Computed values

GFN1-xTB (tight binding) gives Si5 Sn1 (space group P3m1, #156) (remark: without LO-TO splitting) an ω_max(Γ) of 467 cm⁻¹.
r2SCAN+SOC predicts that conduction electrons in CuAlZrS₄ (copper aluminum zirconium sulfide) (space group Imma, #74) (remark: The undoped crystal's own electrons and holes change the coefficient by 10 μV/K or more up to 10¹⁸ per cm³ at 300 K, up to 10¹⁹ at 600 K and up to 10¹⁹ at 900 K, and the second set's often at heavier doping and lower temperature too. Those values hang on the gap, and on giving electrons and holes the same relaxation time. r2SCAN usually makes a gap too narrow. HSE06 gives these bands a gap of 0.86 eV) has a S at carrier concentration 1e+18 cm⁻³ and T = 900 K of -52 μV K⁻¹, a S at carrier concentration 1e+19 cm⁻³ and T = 900 K of -93 μV K⁻¹ and a S at carrier concentration 1e+20 cm⁻³ and T = 900 K of -146 μV K⁻¹.
r2SCAN predicts that the (110) Hg2 Se1 Te1 surface (space group Pmn2₁, #31) (8.0 Å film) has a mean NN distance of 2.589 angstrom, a film thickness (nucleus to nucleus) of 8.151 angstrom and a minimum interatomic distance of 2.466 angstrom.
r2SCAN gives BeCdSe₂ (beryllium cadmium selenide) (space group P4̄m2, #115) (+1% biaxial strain in the (001) plane, other dimensions held) a strain energy of 1.604 meV/atom and an average of the two in-plane principal stresses (tension taken as positive) of 1.290 GPa.
r2SCAN predicts that intermetallic Ti₆Pt₅Ga (space group C2/m, #12) has an elastic tensor component C44 of 85.6 GPa, an elastic tensor component C55 of 74.4 GPa, an elastic tensor component C66 of 65.2 GPa, an elastic tensor component C15 of 8.9 GPa, an elastic tensor component C25 of 32.0 GPa and an elastic tensor component C35 of -15.0 GPa.
r2SCAN gives SrPtCuAs₂ (strontium platinum copper arsenide) (space group P4/nmm, #129) an E_form of -0.8 eV/atom.
r2SCAN+U gives LaMn7O12 (space group C2/m) a density of states at the Fermi energy of 0.14 per eV per atom.
r2SCAN predicts that intermetallic HfTa₂Pd₉ (space group I4/mmm, #139) has a density of states at the Fermi energy of 0.31 per eV per atom.
r2SCAN gives NbPd6Ag5 (space group Cmmm) a density of states at the Fermi energy of 0.31 per eV per atom.
r2SCAN+rVV10 and r2SCAN gives HgGa₂Se₂ (mercury gallium selenide) (space group R3̄m, #166) an α_h of 0.467, a hole polaron stabilization energy of 14 meV, a polaron mass for holes of 0.37 m₀ and a ⟨ħω_LO⟩ of 29 meV.
r2SCAN with HSE06 band edges gives Co on Si's site in BaSiO3 (space group R-3m) (site 6c at 0 0 0.38) (remark: Its formation energy is below zero at every Fermi level, so either the crystal takes up this defect in bulk, or a competing phase that would limit it isn't listed) a ZPL position for electron capture by a center of charge 0 of 4.31 eV, a lattice relaxation energy for electron capture by the 0 charge state of 0.72 eV, a mean phonon energy ħω for electron capture at q = 0 of 80 meV, a HR factor S, lower limit (e⁻ capture, charge state 0) of 8.9, a classical nonradiative multiphonon (NMP) barrier for electron capture in charge state 0 of 4.53 eV and a vertical emission energy for radiative electron capture by the 0 state of 3.60 eV.
PBEsol+SOC predicts that TaB2 (space group I41/amd) has a TCR at 300 K of 0.44 % per K, a ρ(77 K) of 1.0 μΩ cm, an electrical resistivity ρ at 300 K of a 8 nm wire oriented along the most favourable of the three axes of 16 μΩ cm, a current-weighted MFP at 300 K of 7.3 nm, a Drude lifetime τ_D at T = 300 K of 7.5 fs and a Wiedemann–Franz electronic thermal conductivity at 300 K of 83 W/(m·K).
r2SCAN predicts that B2 Ga2 K2 O7 (space group P321, #150) has a position of the strongest Raman peak of 476 cm⁻¹, an area fraction of the most intense Raman line in per cent of 34, a scattering efficiency of the strongest Raman line of 41 ×10⁻⁹ per cm per sr, a total Raman scattering efficiency S of 120 ×10⁻⁹ per cm per sr and an orientationally averaged clamped-ion permittivity of 2.53.
LDA gives Cd substituting for Ag in K2AgSb (space group Cmcm) (1 in 8) (remark: doubtful: it includes the strain energy of another functional's geometry) a substitutional energy of 0.5 eV.
r2SCAN gives intermetallic Ho₁₂Pt₇In (space group I4/mcm, #140) a d_NN(Ho–Pt) of 2.75 angstrom and a d_NN(Ho–In) of 3.28 angstrom.
r2SCAN+SOC gives holes in Au1 Cu2 S4 Sb1 (space group I4̄2m, #121) (remark: The undoped crystal's own electrons and holes change the coefficient by 10 μV/K or more up to 10²⁰ per cm³ at 300 K, up to 10²⁰ at 600 K and up to 10²¹ at 900 K, and the second set's often at heavier doping and lower temperature too. Those values hang on the overlap, and on giving electrons and holes the same relaxation time. r2SCAN can close a real gap. HSE06 gives these bands a gap of 0.34 eV) a S at carrier concentration 1e+18 cm⁻³ and T = 300 K of 3 μV K⁻¹, a S at carrier concentration 1e+19 cm⁻³ and T = 300 K of 16 μV K⁻¹, a S at carrier concentration 1e+20 cm⁻³ and T = 300 K of 95 μV K⁻¹ and a S at carrier concentration 1e+21 cm⁻³ and T = 300 K of 62 μV K⁻¹.
r2SCAN predicts that intermetallic Sr₂Au₃Ga₄Al (space group P4̄m2, #115) has a bandgap calculated with spin–orbit coupling (SOC) of 0.00 eV.
r2SCAN shifted to the HSE06 gap predicts that HfSnO₄ (hafnium tin oxide) (space group Cmmm, #65) has an absorption threshold for vertical transitions at α = 1 μm⁻¹ of 4.76 eV, a calculated absorption onset energy minus bandgap of 0.65 eV, an absorption threshold for vertical transitions at α = 10 μm⁻¹ of 6.27 eV, a 589 nm absorption coefficient due to k-conserving transitions of 0.00 per μm and a photovoltaic efficiency limit of a 0.5 μm film from direct optical transitions of 0.0 %.
r2SCAN predicts that intermetallic Fe₆Co₂Al (space group P3̄m1, #164) has a G of 84 GPa and an elastic modulus of 217 GPa.
SevenNet-0 (machine-learned potential) gives Mo2Co (space group I4/mcm) (-0.75% uniaxial strain along [110]) a strain energy of 0.221 meV/atom and a σ (uniaxial, tension positive) of -0.674 GPa.
learned potential, on a structure that it relaxed and DFT didn't gives the (001) surface plane of La₃V₂N₆ (lanthanum vanadium nitride) (space group I4/mmm, #139) (slab: large) a machine-learning force field (MLFF) adsorption energy ΔE_ads of O at a geometry relaxed only with the MLFF of 0.223 eV.
r2SCAN predicts that Li₃Cr₂HfS₆ (lithium chromium hafnium sulfide) (space group C2/m, #12) has an electric field gradient V_zz at Cr of 3.11 ×10²¹ V/m², an electric field gradient asymmetry η at the chromium nucleus of 0.07, a Cr quadrupolar coupling constant C_Q (absolute value) of 11.3 MHz, a highest Cr NQR frequency of 5.65 MHz, an electric field gradient V_zz at Hf of -5.83 ×10²¹ V/m² and an electric field gradient asymmetry η at the hafnium nucleus of 0.05.
r2SCAN+rVV10 predicts that K₃CeU₂S₆ (potassium cerium uranium sulfide) (space group C2/m, #12) has a hole effective mass along b of 1.6 m₀, an effective mass of holes in the a direction of 1.6 m₀ and a hole effective mass m_h* normal to the (001) plane of 41 m₀.
r2SCAN+rVV10 gives La8 P1 S3 Te4 (space group R3̄m, #166) a density of states at the Fermi energy of 0.35 per eV per atom.
r2SCAN gives Ba1 F1 P1 (space group Cmcm, #63) an elastic tensor component C44 of 22.6 GPa, an elastic tensor component C55 of 26.5 GPa and an elastic tensor component C66 of 37.0 GPa.
MACE-MPA-0 (machine-learned potential) predicts that Au2Pt7 (space group P-31m) has a G_VRH of 45.55 GPa, a Young's modulus (Voigt–Reuss–Hill average) of 127.8 GPa, a single-crystal elastic constant C11 of 301.4 GPa, a single-crystal elastic constant C12 of 193.3 GPa, a single-crystal elastic constant C13 of 174.7 GPa and a single-crystal elastic constant C33 of 287.3 GPa.
r2SCAN predicts that AgAu5 (space group Cmmm) has a 400–700 nm absorption cross section per volume of a sphere in water in the small-particle limit of 34 μm²/μm³ and a 700–1350 nm absorption cross section per volume of a sphere in water in the small-particle limit of 0.72 μm²/μm³.
r2SCAN gives the (110) surface plane of Sc₂Rh₅GaB₂ (scandium rhodium gallium boride) (space group P4/mbm, #127) (terminated by 2 Ga, with ScRh₂ beneath) a workfunction of 4.0 eV.
r2SCAN with HSE06 band edges gives Sm on Ag's site in Ag5(PO4)Se (space group P4/nmm) (site 2c at 0.25 0.25 0.03) (remark: further charges may be stable; 4f levels left out) a (2+/+) thermodynamic transition level above the valence band edge of 1.26 eV, a (2+/+) thermodynamic transition level below the conduction band edge of 0.09 eV, a (+/0) thermodynamic transition level above the valence band edge of 1.33 eV and a (+/0) thermodynamic transition level below the conduction band edge of 0.02 eV.
HSE06 gives defect chalcopyrite CoGa₂S₄ (remark: without scattering by spins) an a-axis lattice thermal conductivity at 300 K (BTE, HSE06) of 15.65 W/(m·K), a κ_L along b at 300 K (BTE, HSE06) of 15.65 W/(m·K), a component of the lattice thermal conductivity tensor along c at 300 K (DFT-HSE06, BTE) of 21.23 W/(m·K), an average isotopically pure lattice thermal conductivity at 300 K (BTE, HSE06) of 17.80 W/(m·K) and a lattice thermal conductivity along the most conductive direction at 300 K from the Boltzmann transport equation with HSE06 of 21.23 W/(m·K).
r2SCAN+rVV10 with HSE06 band edges predicts that Te(101̄0) on a CuCrO₂(11̄02) substrate has an E_v(film) - E_v(substrate) of 0.824 eV and an E_c(film) - E_c(substrate) of -2.02 eV.
r2SCAN predicts that K₃Tl₃ZnF₈ (potassium thallium zinc fluoride) (space group R3̄m, #166) has a mean Bader charge on potassium atoms of 0.88 e, a mean Bader charge on thallium atoms of 0.83 e, a mean Bader charge on zinc atoms of 1.49 e and a mean Bader charge on fluorine atoms of -0.83 e.